- CaRh4Ge2 (No. 136): r2SCAN (remark: metallic, and in good metals electrons carry most of the heat) B/G 2.72, longitudinal acoustic velocity 5.32 km/s, transverse sound velocity 2.65 km/s, average speed of sound 2.97 km/s, Debye temperature 349 K, κL,min 0.92 W m-1 K-1
- SrRh2B2N (I4/mmm): PBEsol formation energy -0.82 eV atom⁻¹
- Hf4VS8Se2 (No. 8): HSE06+D3(BJ) largest single-site spin moment (m_max) 1.121 μB
- Ba2Fe2OSe2F2 (No. 139), T = 300 K: r2SCAN lattice thermal conductivity along the a axis 3.8 W m-1 K-1, phonon thermal conductivity along b 3.8 W m-1 K-1, lattice thermal conductivity κl in the c direction 2.0 W m-1 K-1
- SrIn2Bi2 (No. 63): r²SCAN+rVV10 formation energy -0.39 eV atom⁻¹
- ZnBe2Se3 (No. 9): an optimally tuned hybrid with spin-orbit coupling theoretical VBM–CBM gap 4.03 eV
- Ba2OS (No. 31): r²SCAN+rVV10 shifted to the HSE06 gap direct absorption onset at α = 1 μm⁻¹ 3.35 eV, theoretical absorption onset relative to the band gap 0.09 eV, direct absorption onset at α = 10 μm⁻¹ 4.08 eV, direct absorption coefficient at 589 nm 0.00 per μm, photovoltaic efficiency limit of a 0.5 μm film from direct optical transitions 1.9 %
- K2NaCaBr5 (No. 36): r²SCAN+rVV10 formation energy -2.03 eV atom⁻¹
- hcp Ru (P63/mmc), +2% uniaxial strain along [1-100], other dimensions held: HSE06 lowest ω_opt(Γ) (< 0 if imaginary) 208.3 1/cm
- MnPbTeO6 (No. 149), F(O) defect, 2.78% F doping: PBEsol (remark: not the ground state; doubtful: the moment doesn't fit the electron count, so bands are partly filled on this k-mesh) theoretical largest energy gap near the Fermi level 0.787 eV, theoretical energy gap between occupied and unoccupied states 0.000 eV
- BaYCuSe3 (No. 63), F(Se) defect, Wyckoff position 8f (0, 0.36, 0.56): HSE06 ε(+/0) − Ev 1.74 eV, Ec − ε(+/0) 0.04 eV
- titanite (CaTiSiO5) (No. 15), V(Si) defect, Δμ at the growth limit of lowest defect ΔHf: r²SCAN with HSE06 band edges (remark: further charges may be stable) ΔHf (EF = E_VBM + Eg/2) 4.40 eV
- Pd2Cu2Sn (No. 12), (110) surface plane, 10.1 Å slab: optB88-vdW (remark: doubtful) electronic density of states near the Fermi level (within about 0.2 eV) 0.418 states/eV per atom
- NbNiRhZn (No. 119): r2SCAN electron occupation of the 3d subshell per zinc atom 9.9, normalized first moment of the occupied Zn 3d projected density of states about EF -7.72 eV
- W6Fe6C (Fd-3m): r2SCAN (remark: metallic, and in good metals electrons carry most of the heat) B/G 1.98, longitudinal acoustic velocity 5.55 km/s, transverse sound velocity 3.05 km/s, average speed of sound 3.40 km/s, Debye temperature 432 K, κL,min 1.2 W m-1 K-1
- Pd3AgZn4 (Pmmm): r2SCAN average Bader charge of Pd -0.50 e, average Bader charge of Ag -0.24 e, average Bader charge of Zn 0.44 e